Calculated properties

formula & symmetry & theory & remark & result \\
\hline
Ir$_5$Cr & Cmmm & r2SCAN & metallic, and in good metals electrons carry most of the heat & bulk modulus divided by modulus of rigidity 1.48; compressional wave velocity 5.56 km/s; shear sound velocity 3.31 km/s; v$_m$ 3.67 km/s; Debye temp. 454 K; minimum lattice thermal conductivity 1.2 W m⁻¹ K⁻¹ \\
BiCuMg & P6$_3$mc & r2SCAN & - & mean ε2 over 800–2500 nm (interband only, no Drude term) 12 \\